r2SCAN with HSE06 band edges run on CsSi(P2O7)F in P21, F on O's site, site 2a at 0.3 0.39 0.41 finished: (+1/−1) defect level above the top of the valence band = 4.31 eV, (+1/−1) defect level below the bottom of the conduction band = 2.96 eV
r2SCAN+U+rVV10 run on Mn2SnCl6 in #162 finished: m*_DOS (electrons) = 5.1 m_e, effective density of states for electrons at T = 300 K = 2.9e+20 cm^-3, energy separation to the next conduction band of the same spin = 0.00 eV, effective mass of holes = 1.4 m_e, m_h* (DOS) = 2.1 m_e, effective density of states in the valence band at 300 K = 7.9e+19 cm^-3
r2SCAN run on Sc5NiIn2 in #55 finished: formation enthalpy = -0.40 eV atom⁻¹
r2SCAN run on RbKZnPb in Amm2 finished: atomic volume = 38.6 Å³ per atom
r2SCAN+rVV10 run on AgMg(110)/Sc2O3(110) (bixbyite type) interface (remark: this method failed a lab check: a work of adhesion's change between two substrates) finished: reversible work per unit area to separate the interface into two free surfaces = 0.980 J m⁻², work of adhesion (limited to the metal's work of cohesion) = 0.983 J m⁻², contact angle = 95.6 degrees
r2SCAN+rVV10 run on Sr3AuN in #221 finished: free-carrier plasma energy without interband screening = 3.21 eV, energy of the lowest plasmon mode = 6.73 eV, solar absorptivity of the opaque material = 54 %, daylight transmittance of a 10 nm film = 70 %, interband ε_2 averaged over 800–2500 nm = 15
r2SCAN run on melt-quenched amorphous Al2O3-La2O3-BaO (molar ratio 81:9.5:9.5) (remark: a learned potential made the glass) finished: zero-frequency dielectric constant = 9.781
PET-OMAD-S (machine-learned potential) run on Sc4Ga7Si in Cm finished: isotropic shear modulus μ (Hill approximation) = 26.19 GPa, Hill Young's modulus E_H = 70.53 GPa, max. Γ phonon freq. (computed cell) = 266.0 cm^-1, mixing energy relative to ScSi2 and ScGa2 in the Cmcm structure = 24.58 meV atom⁻¹, ν_VRH = 0.346, v_L (polycrystal) = 4.510 km/s
r2SCAN run on TbFe6Ga6 in #71 finished: bulk resistivity times mean free path along the axis where the product is largest = 27.7 ×10⁻¹⁶ Ω m², transport spin polarisation = 65 %
r2SCAN run on BaCaGa4O8 in #44 finished: modulus of the calcium nuclear quadrupole coupling e²Qq/h = 3.13 MHz, highest Ca NQR frequency = 0.660 MHz, V_zz at the Ga nucleus = 2.28 ×10²¹ V/m², asymmetry parameter η of the Ga EFG tensor = 0.98, modulus of the gallium nuclear quadrupole coupling e²Qq/h = 9.42 MHz, highest Ga NQR frequency = 5.41 MHz
r2SCAN run on TiSiO4 (titanium orthosilicate) in #216 finished: bandgap (r2SCAN, SOC not included) = 4.58 eV
r2SCAN run on Mg2Rh2Ga in #127 finished: free-carrier plasma energy without interband screening = 4.33 eV, lowest bare plasma energy over all polarisations = 2.85 eV, energy of the lowest plasmon mode = 13.72 eV, interband absorption edge = 0.31 eV, solar absorptivity of the opaque material = 46 %, daylight transmittance of a 10 nm film = 30 %
Boltzmann equation in r2SCAN+U run on TiV3O8 in #1 (remark: without scattering by spins) finished: κ_L,max/κ_L,min at 300 K from the r²SCAN+U phonon BTE = 1.31, lowest directional κ_L at 300 K (r2SCAN+U, phonon BTE) = 6.25 W m⁻¹ K⁻¹, directionally averaged κ_L at 300 K (BTE, r2SCAN+U) = 7.05 W m⁻¹ K⁻¹, average lattice thermal conductivity at 300 K for a grain size of 50 nm (r2SCAN+U) = 4.2 W m⁻¹ K⁻¹
DD-PBE0 run on KYIn2Cl6 in #146, R3 chemical order, 100% hetero-pairs finished: calculated electronic band gap = 5.58 eV
r2SCAN with HSE06 band edges run on Ca3AlN3 in #14, C_N, Wyck. 4e, frac. coords [0.26, 0.62, 0.53] finished: luminescence band width at 300 K for capture of an electron by the defect with charge 0 = 0.47 eV
r2SCAN run on Li4GaIrO6 in #5 finished: atomic volume = 8.9 Å³ per atom